Calculations on Mg₂Cd₃Se₅ in #119 (+1% biaxial strain in the (001) plane) with PBEsol yield an E_strain of 0.698 meV atom⁻¹ and a half-trace of the in-plane stress tensor (compression negative) of 0.406 GPa.

Calculations on Cd₅MgSe₄Te₂ in #156 (-0.8% uniaxial strain along [11-20]) with PBEsol yield an E_strain of 0.295 meV atom⁻¹ and a uniaxial normal stress (compression negative) of -0.329 GPa.

Calculations on Fr₂WOCl₅ in #107 (+3% biaxial strain in the (001) plane) with SG4 yield an E_strain of 1.954 meV atom⁻¹ and a half-trace of the in-plane stress tensor (compression negative) of 0.324 GPa.

With r2SCAN, we obtain for Mg₂AlGa₃O₈ in #166 (+4.5% shear strain between [11-20] and [1-100]) an E_strain of 6.548 meV atom⁻¹ and a τ of 4.598 GPa.

With PBEsol, we obtain for La₅Ag₄Cd in #123 (+2% biaxial strain in the (001) plane, other dimensions held) (remark: doubtful) an E_strain of 6.900 meV atom⁻¹.

With SevenNet-0 (machine-learned potential), we obtain for CaIn₂PbBr₆ in #146 (+3% uniaxial strain along [0001]) an E_strain of 0.568 meV atom⁻¹ and a uniaxial normal stress (compression negative) of 0.144 GPa.

Calculations on VNi6Bi in P4/mmm (-1% biaxial strain in the (001) plane) with N12 yield an E_strain of 1.681 meV atom⁻¹ and a half-trace of the in-plane stress tensor (compression negative) of -2.343 GPa.

Calculations on tetradymite-type Sb2SeTe2 in R-3m (+1.8% shear strain between [1-100] and [0001]) with r2SCAN+D3(BJ) yield an E_strain of 0.525 meV atom⁻¹ and a τ of 0.288 GPa.